With r2SCAN+rVV10, we obtain for Fr2S4U (#139) an E_hull of 0.0 meV/atom, a crystal density of 5.68 g/cc and a SOC-corrected formation energy of -1.507 eV/atom. With r2SCAN+rVV10, we obtain for Cs3Rb4KCl8 (R-3m) an E_hull of 29 meV/atom, a cohesive energy (E_coh) of 3.34 eV/atom and a crystal density of 2.99 g/cc. With r2SCAN+rVV10, we obtain for Br3TeU (#13) an E_hull of 118 meV/atom, a cohesive energy (E_coh) of 3.89 eV/atom, a crystal density of 5.69 g/cc and a SOC-corrected formation energy of -1.298 eV/atom. Calculations on Br5HNa2Sn (#36) with r2SCAN+rVV10 yield an E_hull of 75 meV/atom, a cohesive energy (E_coh) of 2.80 eV/atom, a crystal density of 3.88 g/cc and a SOC-corrected formation energy of -1.071 eV/atom. With r2SCAN+U, we obtain for AgO6PuRu (#15) an E_hull of 90 meV/atom and a crystal density of 7.60 g/cc. Calculations on MgO4Os (#65) with r2SCAN meta-GGA yield an E_hull of 5 meV/atom, a cohesive energy (E_coh) of 5.26 eV/atom, a crystal density of 7.12 g/cc and a SOC-corrected formation energy of -1.741 eV/atom. With r2SCAN+rVV10, we obtain for ordered Mg0.25Hg0.25Cd0.5Se (#121) an E_hull of 18 meV/atom, a cohesive energy (E_coh) of 2.78 eV/atom, a crystal density of 5.70 g/cc and a SOC-corrected formation energy of -0.778 eV/atom. Calculations on CI2Y2 (#164) with r2SCAN+rVV10 yield an E_hull of 0.0 meV/atom, a cohesive energy (E_coh) of 5.07 eV/atom, a crystal density of 5.46 g/cc and a SOC-corrected formation energy of -1.196 eV/atom.